Formula & Symmetry & Method & r2SCAN band gap before spin-orbit correction [eV] \\
\hline
orthorhombic Rb2SrI3Br & Immm & r2SCAN & 4.24 \\
monoclinic KN2SO2F5 & P21/m & r2SCAN & 4.14 \\
orthorhombic lead protactinium sulfide (Pb2Pa2S7) & Imm2 & r2SCAN & 0.71 \\
monoclinic C13H16O & Cc & r2SCAN & 4.18 \\